First-principles data

When rocksalt magnesium selenide (Fm3̄m) is calculated with HSE06+D3, the computed least direct gap is 3.94 eV, the computed band gap with spin-orbit coupling is 2.61 eV, the density is 4.42 g/cm³ and the energy above competing phases is -723 meV/atom. Measurements on it find a density of 4.2 g/cm³ (rock salt). Measurements on MgSe (zinc blende, F-43m) find a band gap of 4.05 eV (300 K).
We ran r²SCAN+rVV10 on I4/mmm WSi2(001) on R3m InGaZnO4(11-20) and found that its shortest distance across is 1.69 Å and its interface dipole is 0.76 eV.
We ran hybrid DFT (HSE06) on a Mo₃MnGa₂C₂(112̄0) slab (P3m1) (film 6.0 angstroms in thickness) and found that its density of states within about 0.2 eV of the Fermi level is 0.314 states/eV per atom, its spin polarisation near the Fermi level is 20.08 % and its largest spin moment on one atom is 3.679 μB.
When Ti₂Rh₂Co₃Ni (Fmmm) ([001] axis strained uniaxially by +1.2%) is calculated with PET-MAD-S 1.6 (machine-learned potential), the lowest optical phonon at the zone centre (negative if imaginary) is 82.40 cm⁻¹.
When BiMgRuO₆ (P3̄1c) is calculated with DFT (r2SCAN), the elastic constant (C11) is 261 GPa, the elastic constant (C12) is 119 GPa, the elastic constant (C13) is 71.5 GPa, the elastic constant (C33) is 132 GPa, the elastic constant (C44) is 57.1 GPa and the elastic constant (C15) is -12.3 GPa.
We ran DFT (r2SCAN) on Ti₄GaSnN₂ (P6̄m2) and found that its states at the Fermi level per eV per atom of its element (Ti 3d) is 0.83, its states at the Fermi level per eV per atom of its element (Ga 4s) is 0.009, its states at the Fermi level per eV per atom of its element (Ga 4p) is 0.16, its states at the Fermi level per eV per atom of its element (Sn 5s) is 0.018, its states at the Fermi level per eV per atom of its element (Sn 5p) is 0.16 and its states at the Fermi level per eV per atom of its element (N 2p) is 0.049.
When amorphous Nb₀.₃₇Al₀.₃₅La₀.₂₈O₁.₈₇ is calculated with r²SCAN+rVV10 (remark: a learned potential made the glass), the density is 4.85 g/cm³.
When NiB (Cmcm) (+4.5% shear strain between [010] and [100]) is calculated with HSE03, the lowest optical phonon at the zone centre (negative if imaginary) is 202.2 cm⁻¹.
When LiAgBi₂Se₄ (P2/m) is calculated with PET-OMat-S (machine-learned potential) (remark: without LO-TO splitting), the highest zone-center phonon frequency is 189 cm-1.
When Fe₂Co₃ (I4/mmm) is calculated with DFT (r2SCAN), the magnetisation is 2.34 T and the spin polarisation at Fermi level is -38 %.
When Pd₃PtTe₈ (C2/m) is calculated with r²SCAN+rVV10, the volume is 24.6 Å³/atom.
We ran DFT (r2SCAN) on AgHf4N3 (R-3m) and found that its elastic constant (C11) is 381 GPa, its elastic constant (C12) is 108 GPa, its elastic constant (C13) is 126 GPa, its elastic constant (C33) is 304 GPa, its elastic constant (C44) is 97.1 GPa and its elastic constant (C14) is -30.5 GPa.
We ran r²SCAN shifted to the HSE06 gap+SOC on ordered K₀.₅Li₀.₅BiF₄ (P1̄) and found that its refractive index at long wavelengths is 1.67, its electronic permittivity is 2.79, its refractive index at 589 nm is 1.70, its birefringence at long wavelengths is 0.037, its birefringence at 589 nm is 0.041 and its Abbe number is 35.
When a randomly mixed alloy of SrGa₃.₆Al₀.₄O₇ (C2/c) is calculated with DFT (r2SCAN), the volume is 14.1 Å³/atom.
When Y₃Zn₄Al₂ (C2/m) is calculated with DFT (r2SCAN), the bulk modulus is 76 GPa.
When Hᵢ in russellite bismuth tungstate is calculated with r²SCAN with HSE06 band edges, the unpaired electrons (charge +1) is 0.00, the unpaired electrons (charge 0) is 1 and the unpaired electrons (charge -1) is 0.00.
We ran r²SCAN+rVV10 on silver (111) covered by iridium monosilicide (101), lattice match 2 and found that its work of separation is 2.35 J/m², its shortest distance across is 2.44 Å and its contact potential is 0.605 eV.
We ran DFT (r2SCAN) on ThNpS₃ (Pnma) and found that its sizes of spin moments (with spin-orbit coupling, Np) is 3.56 μB.
We ran r²SCAN+rVV10 on Cr₂Ta₂O₁₁ (R3̄m) and found that its bulk modulus is 49 GPa.
When FeNi₃Al₄ (P4/mmm) is calculated with DFT (r2SCAN), the formation energy is -0.56 eV/atom.
When Mg₅Ga (Cmmm) is calculated with DFT (r2SCAN) (remark: metallic, and in good metals electrons carry most of the heat), the bulk over shear modulus is 1.86, the longitudinal sound speed is 5.45 km/s, the transverse sound speed is 3.05 km/s, the mean sound speed is 3.39 km/s, the Debye temperature is 367 K and the minimum lattice thermal conductivity is 0.85 W/(m K).
When ordered Pd₃Sn₀.₇₅Si₀.₂₅ (P4/mmm) is calculated with DFT (r2SCAN), the electrons per atom (filled shells, Pd 4d) is 9.3, the band centre from the Fermi level (filled shells, Pd 4d) is -2.75 eV, the electrons per atom (filled shells, Sn 5s) is 1.4, the band centre from the Fermi level (filled shells, Sn 5s) is -7.43 eV, the electrons per atom (filled shells, Sn 5p) is 2.4 and the band centre from the Fermi level (filled shells, Sn 5p) is -4.20 eV.
We ran DFT (r2SCAN) on Hf₂TiNi₄As₄ (Pm) and found that its mean Bader basin volume (Hf) is 13.3 Å³, its mean Bader basin volume (Ti) is 10.4 Å³, its mean Bader basin volume (Ni) is 12.8 Å³ and its mean Bader basin volume (As) is 20.3 Å³.
We ran hybrid DFT (HSE06) on CuAgIn₂S₄ (I4̄) (remark: doubtful: it includes the strain energy of another functional's geometry) and found that its energy of mixing from CuInS2 and AgInS2 in the I-42d structure is 6.749 meV/atom.